Computed values

tetragonal TiGeSe (P4/nmm) | r2SCAN | cell volume (6 atoms) 102.5 Å³
WMo (Ama2) | EAM (force field) | cell volume 264.9 Å³ | number of formula units Z 8
tetragonal Mn2Si (I4/mmm) | r2SCAN | cell volume 71.88 Å³ | number of atoms in the cell 6
CsCl-type RhIn | LDA | cell volume (Z = 1) 31.73 Å³ | volume per atom 15.86 Å³
orthorhombic HfGeO4 (P21212) | HSE06 | cell volume 127.1 Å³ | number of formula units Z 2
hexagonal La3Pr2Au4 (P63/mcm) | r2SCAN | cell volume 516.4 Å³ | number of formula units Z 2
orthorhombic ZnGeN2 | PBE | cell volume 187.9 Å³ | number of formula units Z 4 | volume per atom 11.74 Å³
orthorhombic CoPd2Ni3GeSi5 (Pmm2) | MACE-MPA-0 (machine-learned potential) | cell volume 151.9 Å³ | number of formula units Z 1